First-principles data

compound; symmetry; functional; remark; result
Sn₂Na₃GeP₃; Cm, #8; r2SCAN+rVV10; -; net moment per formula unit 0.00 μB
Fe₃Sb; P6₃/mmc, #194; DFT-PBE; -; magnetic moment per formula unit 7.5 μB
layered Li2MnO3; C2/m; r2SCAN+U; -; magnetic moment 0.00 μB/formula unit
beta-vanadyl sulfate; -; r2SCAN+U; -; magnetic moment 0.00 μB/formula unit
Sc2MoOs3; P-3m1; r2SCAN+rVV10; -; total spin moment per formula unit 0.00 μB
Zn₃Rh₂Y; Pmma, #51; DFT-PBEsol; -; total spin moment per formula unit 0.00 μB
NiPt₃Fe₂; P4/mmm, #123; DFT-HSE06; -; total spin moment per formula unit 8.94 μB
VWO₄; Pnc2, #30; DFT-PBEsol; -; magnetic moment 1.68 μB per formula unit
Ba₅OTe₄; P4/nmm, #129; DFT-r2SCAN; -; total magnetic moment 0.00 μB per formula unit
Zr₃MnN₅; P2₁/c, #14; DFT-r2SCAN; the magnetic order is undecided; total magnetic moment 0.00 μB per formula unit
Co₂CuSe₃; P3m1, #156; r2SCAN+rVV10; the magnetic order is undecided; total magnetic moment 0.39 μB/formula unit
La6FeNi2; P21/c; DFT-r2SCAN; -; magnetic moment 0.00 μB/formula unit
Fe2Co4NiPtB4; Amm2; DFT-PBEsol; another spin order may be lower; magnetic moment 7.96 μB per formula unit
InCuNiCo; F4̄3m, #216; DFT-r2SCAN; another spin order may be lower; net magnetic moment 2.1 μB per formula unit
Ti₂NiS₄; Pm, #6; DFT-r2SCAN; -; total spin moment 0.00 μB/formula unit
SrPt3Ga2; P6/mmm; DFT-r2SCAN; -; net moment per formula unit 0.00 μB
Ti₃Sm₂Na₂O₁₀; I4/mmm, #139; DFT-r2SCAN; 4f moments left out; magnetic moment 0.00 μB/formula unit
La2FeTiO6; Fm-3m; DFT-PBE; another spin order may be lower; total magnetic moment 2.12 μB per formula unit
cation-ordered wurtzite WZn₃N₄; -; DFT-r2SCAN; -; total magnetic moment per formula unit 0.00 Bohr magnetons
BiMnF6; R-3; DFT-r2SCAN; another spin order may be lower; total magnetic moment 4.0 μB per formula unit
Ag₂RhF₈; C2/m, #12; DFT-r2SCAN; "doubtful: it relaxed to a cell whose proportions differ from the given one's by over 8%; other calculations of this phase find no net moment"; magnetic moment 3.00 μB/formula unit
NiB; I41/amd; DFT-PBE; -; magnetic moment 0.00 μB/formula unit
GaNi₆Mg; P4/mmm, #123; DFT-PBEsol; -; total magnetic moment 2.01 μB/formula unit
BeMg₂Br₆; P3̄1m, #162; rev-vdW-DF2; -; total magnetic moment per formula unit 0.00 Bohr magnetons